DFT results

| compound | symmetry | functional | result |
|---|---|---|---|
| Li2ZnH4 | Pnma | r²SCAN | mean Bader basin volume (Li) 3.7 Å³; mean Bader basin volume (Zn) 14.9 Å³; mean Bader basin volume (H) 11.1 Å³ |
| Ba3NpN4 | #31 | r²SCAN | mean Bader basin volume (Ba) 25.5 Å³; mean Bader basin volume (Np) 18.5 Å³; mean Bader basin volume (N) 17.5 Å³ |
| Ba3PtAu | #65 | r²SCAN | mean Bader basin volume (Ba) 33.7 Å³; mean Bader basin volume (Pt) 43.2 Å³; mean Bader basin volume (Au) 50.2 Å³ |
| CrTa4Se4 | #55 | r²SCAN+rVV10 | mean Bader basin volume (Cr) 12.2 Å³; mean Bader basin volume (Ta) 15.3 Å³; mean Bader basin volume (Se) 31.7 Å³ |
| Ca5Sn2P6 | #55 | r²SCAN | mean Bader basin volume (Ca) 14.1 Å³; mean Bader basin volume (Sn) 21.1 Å³; mean Bader basin volume (P) 33.0 Å³ |
| UCm2N4 | #55 | r²SCAN | mean Bader basin volume (U) 15.1 Å³; mean Bader basin volume (Cm) 17.6 Å³; mean Bader basin volume (N) 13.6 Å³ |
| NbRu2Pd | #123 | r²SCAN | mean Bader basin volume (Nb) 12.2 Å³; mean Bader basin volume (Ru) 15.6 Å³; mean Bader basin volume (Pd) 15.4 Å³ |
| Zr3Au4 | #139 | r²SCAN | mean Bader basin volume (Zr) 15.5 Å³; mean Bader basin volume (Au) 22.1 Å³ |
| double perovskite Ba2CdWO6 | #225 | r²SCAN | mean Bader basin volume (Ba) 22.7 Å³; mean Bader basin volume (Cd) 13.1 Å³; mean Bader basin volume (W) 8.4 Å³; mean Bader basin volume (O) 13.2 Å³ |
| HfNbFe2 | Fm-3m | r²SCAN | mean Bader basin volume (Hf) 13.5 Å³; mean Bader basin volume (Nb) 15.4 Å³; mean Bader basin volume (Fe) 15.6 Å³ |
| Y2CuZn4Al3 | #115 | r²SCAN | mean Bader basin volume (Y) 16.7 Å³; mean Bader basin volume (Cu) 17.2 Å³; mean Bader basin volume (Zn) 22.1 Å³; mean Bader basin volume (Al) 13.4 Å³ |
| La2IrAgGa | #11 | r²SCAN | mean Bader basin volume (La) 24.2 Å³; mean Bader basin volume (Ir) 26.8 Å³; mean Bader basin volume (Ag) 29.3 Å³; mean Bader basin volume (Ga) 19.6 Å³ |
| Ca2CuAlO5 | #46 | r²SCAN | mean Bader basin volume (Ca) 11.3 Å³; mean Bader basin volume (Cu) 7.5 Å³; mean Bader basin volume (Al) 3.6 Å³; mean Bader basin volume (O) 14.2 Å³ |
| PdPtSbO6 | #15 | r²SCAN | mean Bader basin volume (Pd) 13.1 Å³; mean Bader basin volume (Pt) 12.2 Å³; mean Bader basin volume (Sb) 9.1 Å³; mean Bader basin volume (O) 11.4 Å³ |
| Ti6In2Ge | P-62m | r²SCAN | mean Bader basin volume (Ti) 14.1 Å³; mean Bader basin volume (In) 28.3 Å³; mean Bader basin volume (Ge) 23.7 Å³ |
| PdSb2O6 | P42/mnm | r²SCAN | mean Bader basin volume (Pd) 13.7 Å³; mean Bader basin volume (Sb) 9.2 Å³; mean Bader basin volume (O) 12.6 Å³ |
| CuIrS2 | R-3m | r²SCAN | mean Bader basin volume (Cu) 20.3 Å³; mean Bader basin volume (Ir) 15.8 Å³; mean Bader basin volume (S) 18.7 Å³ |
| Nb2CrRu | #123 | r²SCAN | mean Bader basin volume (Nb) 14.3 Å³; mean Bader basin volume (Cr) 13.4 Å³; mean Bader basin volume (Ru) 18.7 Å³ |
| Sc3PtAl3Ge2 | #189 | r²SCAN | mean Bader basin volume (Sc) 11.6 Å³; mean Bader basin volume (Pt) 36.1 Å³; mean Bader basin volume (Al) 8.9 Å³; mean Bader basin volume (Ge) 29.9 Å³ |
| La5In | P-62m | r²SCAN | mean Bader basin volume (La) 33.0 Å³; mean Bader basin volume (In) 39.0 Å³ |
| ZrNb2Mn3 | #123 | r²SCAN | mean Bader basin volume (Zr) 17.4 Å³; mean Bader basin volume (Nb) 16.4 Å³; mean Bader basin volume (Mn) 16.5 Å³ |
| Hf4Al3C6 | P63/mmc | r²SCAN | mean Bader basin volume (Hf) 11.3 Å³; mean Bader basin volume (Al) 4.1 Å³; mean Bader basin volume (C) 16.4 Å³ |
| CaNiF4 | #15 | r²SCAN+U | mean Bader basin volume (Ca) 12.2 Å³; mean Bader basin volume (Ni) 8.9 Å³; mean Bader basin volume (F) 15.2 Å³ |
| NiAuBi4 | #15 | r²SCAN+rVV10 | mean Bader basin volume (Ni) 14.3 Å³; mean Bader basin volume (Au) 25.8 Å³; mean Bader basin volume (Bi) 27.9 Å³ |